Calculated properties

Within MEAM (force field), Nb$_4$C$_3$ [R$\bar{3}$m, no. 166] is found to have a cell volume (hexagonal axes) of 270.8 Å³ and a number of formula units Z of 3.